Simulation summary

| Compound | Symmetry | Method | Real relative permittivity (n² − k²) at 633 nm | ε″(633 nm) |
|---|---|---|---|---|
| Ag5Zn2Al5 | C2/m | DFT-r2SCAN | -26 | 26 |
| ZnAu2GeTe4 | I-42m | r2SCAN+rVV10 | 10 | 5.0 |
| TaMn3Rh4 | P4/mmm | DFT-r2SCAN | 0.00 | 28 |
| NiIr | C2/m | DFT-r2SCAN | -27 | 35 |
| Ti4AgIn3 | I4/mmm | DFT-r2SCAN | 1.2 | 19 |
| Mg3Ag2Ga4 | C2/m | DFT-r2SCAN | -6.1 | 32 |
| Cu2Au4AlSn | R-3m | DFT-r2SCAN | -13 | 18 |
| NbRh6Sn | P4/mmm | DFT-r2SCAN | 5.0 | 38 |
| Y3Pt4Si4 | Immm | DFT-r2SCAN | 13 | 19 |
| full-Heusler Fe2TiSn | - | DFT-r2SCAN | 6.0 | 15 |
| La3Pd2Pt7 | R-3m | DFT-r2SCAN | -3.2 | 25 |
| SrIrBN | P4/nmm | DFT-r2SCAN | 1.1 | 11 |
| Ti3Ni2RhGa3 | P-62m | DFT-r2SCAN | 11 | 31 |
| LaRhSi2 | R-3m | DFT-r2SCAN | 1.8 | 11 |
| BaZr2S4 | Cmcm | DFT-r2SCAN | 7.7 | 6.9 |
| A15 V3Al | - | DFT-r2SCAN | 4.2 | 27 |
| CaZn13 | Fm-3c | DFT-r2SCAN | -7.5 | 48 |
| La4Ag3Sb8 | I-42m | r2SCAN+rVV10 | 6.3 | 10 |
| Mg2IrSn | P63/mmc | DFT-r2SCAN | -0.51 | 14 |
| CaIrInSn | Amm2 | DFT-r2SCAN | -0.04 | 14 |
| Sc3MnGa2 | Cmmm | DFT-r2SCAN | 3.3 | 18 |
| Mg2Ir12Si7 | P-6 | DFT-r2SCAN | 2.9 | 20 |
| SrPd9Ga2 | I41/amd | DFT-r2SCAN | -2.4 | 20 |
| LaFe2Ni3 | P6/mmm | DFT-r2SCAN | -2.7 | 25 |
| BaLa2Ru | R3m | DFT-r2SCAN | 2.8 | 19 |
| Sr5CaMg6 | Immm | DFT-r2SCAN | -4.7 | 12 |
| MnNiSb2 | P-3m1 | DFT-r2SCAN | -7.3 | 22 |
| Ca2Ag4Ga3Al | P-4m2 | DFT-r2SCAN | -17 | 13 |
| Sr2Mg6Si3 | P-62m | DFT-r2SCAN | 10 | 17 |
| YMg4Ni2 | P42/mnm | DFT-r2SCAN | -5.9 | 19 |
| MgZr3C | Cmcm | DFT-r2SCAN | -2.2 | 14 |
| Ca3LaSn12 | P4/mmm | DFT-r2SCAN | -28 | 21 |